DFT results

According to r²SCAN, Ti3Mo2Pt (Cmmm) has an energy above the convex hull of 41 meV per atom, an atomization energy per atom of 5.64 eV atom⁻¹, a Fermi-level density of states of 0.74 per eV per atom, a Sommerfeld parameter γ from the bare DOS at EF of 10.44 mJ/(mol K²), a density of 9.47 g/cm3 and a SOC-corrected formation energy of -0.472 eV atom⁻¹.
At the r2SCAN+rVV10 level, SrBiF6 (R-3m) shows an energy above the convex hull of 149 meV per atom, an atomization energy per atom of 4.16 eV atom⁻¹, a Fermi-level density of states of 0.15 per eV per atom, a Sommerfeld parameter γ from the bare DOS at EF of 2.80 mJ/(mol K²), a density of 5.80 g/cm3 and a SOC-corrected formation energy of -2.863 eV atom⁻¹.
According to r²SCAN, Sc2NbCo5Si2 (P4/mbm) has an energy above the convex hull of 82 meV per atom, an atomization energy per atom of 5.19 eV atom⁻¹, a Fermi-level density of states of 0.34 per eV per atom, a Sommerfeld parameter γ from the bare DOS at EF of 8.0 mJ/(mol K²) and a density of 6.50 g/cm3.
According to r2SCAN+rVV10, Ni3PdTe8 (C2/m) has an energy above the convex hull of 40 meV per atom, an atomization energy per atom of 3.50 eV atom⁻¹, a Fermi-level density of states of 0.51 per eV per atom, a Sommerfeld parameter γ from the bare DOS at EF of 14.4 mJ/(mol K²), a density of 7.40 g/cm3 and a SOC-corrected formation energy of -0.234 eV atom⁻¹.
At the PBEsol+DMFT level, Mo2AlC (R-3m) shows a Sommerfeld coefficient of 13.716 mJ/(mol K²).
At the PBEsol+DMFT at 600 K with a fixed double counting level, Zr2VC3 (Immm) shows a spectral weight on magnetic ions normalised to the total at the poorer edge of the DMFT energy gap, assigned 0 if there is no gap or a broad band sets it of 0.00 % and an electronic heat capacity coefficient by DMFT of 6.54 mJ/(mol K²).
At the r²SCAN level, YbCu4Ag (F-43m) shows an isochoric heat capacity CV at T = 50 K of 54.6 J/(mol K), an isochoric heat capacity CV at T = 100 K of 108.0 J/(mol K), an isochoric heat capacity CV at T = 200 K of 136.8 J/(mol K), an isochoric heat capacity CV at T = 298 K of 143.4 J/(mol K), an isochoric heat capacity CV at T = 600 K of 148.2 J/(mol K) and an isochoric heat capacity CV at T = 1000 K of 149.4 J/(mol K).
According to PBEsol+DMFT, the (001) surface of VIr2Al8 (Immm) (5.5 Å thin film) has a Sommerfeld coefficient of 22.46 mJ/(mol K²).
At the PBEsol+DMFT level, Ta3TiMo2Pt2 (I4mm) shows a Sommerfeld coefficient of 13.776 mJ/(mol K²).
According to PBEsol+DMFT, LaRuPtSi2 (P4/nmm) has a Sommerfeld coefficient of 5.435 mJ/(mol K²).
According to r2SCAN+rVV10, amorphous 34.2B2O3-65.8SiO2 (mol%) (remark: a learned potential made the glass) has a vibrational entropy at 300 K of 1.67 k_B per atom and a ZPE of 117 meV per atom.
At the PBEsol+DMFT level, the (110) surface of Zr3Ti2Ag (P4/mmm) (4.3 Å film) shows a Sommerfeld coefficient of 12.204 mJ/(mol K²).
According to r²SCAN, LaNi2GaSb (P4/nmm) has an energy above the convex hull of 100 meV per atom, an atomization energy per atom of 4.44 eV atom⁻¹, a Fermi-level density of states of 0.54 per eV per atom, a Sommerfeld parameter γ from the bare DOS at EF of 6.30 mJ/(mol K²), a density of 7.95 g/cm3 and a SOC-corrected formation energy of -0.712 eV atom⁻¹.
At the r²SCAN level, BaGa2Al4 (Cmmm) shows an energy above the convex hull of 58 meV per atom, an atomization energy per atom of 3.41 eV atom⁻¹, a Fermi-level density of states of 0.30 per eV per atom, a Sommerfeld parameter γ from the bare DOS at EF of 4.97 mJ/(mol K²) and a density of 4.34 g/cm3.
At the r2SCAN+rVV10 level, melt-quenched amorphous Si0.67La0.19Al0.14O0.56N0.85 (remark: a learned potential made the glass) shows a vibrational entropy at 300 K of 1.70 k_B per atom and a ZPE of 96.9 meV per atom.
According to r²SCAN, CaTiN2 (Pmmn) has an isochoric heat capacity CV at T = 50 K of 9.2 J/(mol K), an isochoric heat capacity CV at T = 100 K of 30.4 J/(mol K), an isochoric heat capacity CV at T = 200 K of 60.0 J/(mol K), an isochoric heat capacity CV at T = 298 K of 75.2 J/(mol K), an isochoric heat capacity CV at T = 600 K of 92.0 J/(mol K) and an isochoric heat capacity CV at T = 1000 K of 96.8 J/(mol K).
At the r2SCAN, harmonic level, WO3 (I23) shows a ratio of upper to lower edge energy of the lowest-energy phonon gap with the r2SCAN meta-GGA (taken as 1 if gapless) of 1.47, a r2SCAN ZPE of 75.2 meV per atom and a vibrational contribution to the entropy at 298 K using the r²SCAN functional of 75.2 J/(mol K). When WO3 (P21/c) is measured, the standard entropy is 75.9 J/(mol K) (298 K).
According to PBEsol+DMFT, the (11-20) surface of MgTi4InN2 (P-6m2) (4.6 Å thin film) has a Sommerfeld coefficient of 14.104 mJ/(mol K²).
According to PBEsol+DMFT, CoCu2 (P2/m) has a Sommerfeld coefficient of 41.76 mJ/(mol K²).
According to r²SCAN, Ta4CoCu (P4/mcc) has an energy above the convex hull of 17 meV per atom, an atomization energy per atom of 6.82 eV atom⁻¹, a Fermi-level density of states of 1.00 per eV per atom, a Sommerfeld parameter γ from the bare DOS at EF of 14.10 mJ/(mol K²), a density of 14.96 g/cm3 and a SOC-corrected formation energy of -0.088 eV atom⁻¹.
At the PBEsol+DMFT level, ZrNi8 (I4/mmm) (on the lattice of ZrIr8) shows a Sommerfeld coefficient of 137.70 mJ/(mol K²).
According to r²SCAN, ScZr4Se8 (R-3m) has an energy above the convex hull of 2 meV per atom, an atomization energy per atom of 5.27 eV atom⁻¹, a Fermi-level density of states of 0.38 per eV per atom, a Sommerfeld parameter γ from the bare DOS at EF of 11.7 mJ/(mol K²) and a density of 5.51 g/cm3.
According to r²SCAN, Hf2GaGe (P2_1/m) has an energy above the convex hull of 0.0 meV per atom, an atomization energy per atom of 5.56 eV atom⁻¹, a Fermi-level density of states of 0.35 per eV per atom, a Sommerfeld parameter γ from the bare DOS at EF of 3.32 mJ/(mol K²), a density of 11.39 g/cm3 and a SOC-corrected formation energy of -0.697 eV atom⁻¹.
At the r2SCAN+rVV10 level, AuSb2F12 (P-1) shows an entropy of lattice vibrations at 50 K of 56 J/(mol K), an entropy of lattice vibrations at 100 K of 140 J/(mol K), an entropy of lattice vibrations at 200 K of 286 J/(mol K), an entropy of lattice vibrations at 298 K of 399 J/(mol K), an entropy of lattice vibrations at 600 K of 632 J/(mol K) and an entropy of lattice vibrations at 1000 K of 816 J/(mol K).
At the PBEsol+DMFT level, CaRuSi2 (P4/mmm) shows a Sommerfeld coefficient of 8.100 mJ/(mol K²).
According to r²SCAN, TiAuSn (P63mc) has an energy above the convex hull of 112 meV per atom, an atomization energy per atom of 4.05 eV atom⁻¹, a Fermi-level density of states of 0.28 per eV per atom, a Sommerfeld parameter γ from the bare DOS at EF of 1.98 mJ/(mol K²), a density of 10.23 g/cm3 and a SOC-corrected formation energy of -0.279 eV atom⁻¹.
At the r²SCAN level, Rh2SnS3 (P-3m1) shows an energy above the convex hull of 101 meV per atom, an atomization energy per atom of 4.36 eV atom⁻¹, a Fermi-level density of states of 0.16 per eV per atom, a Sommerfeld parameter γ from the bare DOS at EF of 2.22 mJ/(mol K²), a density of 6.50 g/cm3 and a SOC-corrected formation energy of -0.528 eV atom⁻¹.
According to r²SCAN, Cu2GeO3 (Cc) has an entropy of lattice vibrations at 50 K of 21.6 J/(mol K), an entropy of lattice vibrations at 100 K of 57.0 J/(mol K), an entropy of lattice vibrations at 200 K of 114.6 J/(mol K), an entropy of lattice vibrations at 298 K of 158.4 J/(mol K), an entropy of lattice vibrations at 600 K of 249.6 J/(mol K) and an entropy of lattice vibrations at 1000 K of 322.8 J/(mol K).
At the PBEsol+DMFT level, Ti3Sn (Pm-3n) shows a Sommerfeld coefficient of 20.400 mJ/(mol K²).
At the PBEsol+DMFT level, TiIrCuAl5 (P3m1) shows a Sommerfeld coefficient of 6.680 mJ/(mol K²).
At the r²SCAN level, PdAu6Ga (I4/mmm) shows an energy above the convex hull of 51 meV per atom, an atomization energy per atom of 3.55 eV atom⁻¹, a Fermi-level density of states of 0.28 per eV per atom, a Sommerfeld parameter γ from the bare DOS at EF of 5.28 mJ/(mol K²), a density of 16.66 g/cm3 and a SOC-corrected formation energy of -0.117 eV atom⁻¹.
At the r2SCAN, harmonic, at constant volume level, Co8NiPd (P4/m) shows a harmonic phonon specific heat Cph at 298 K using the r2SCAN functional of 231 J/(mol K).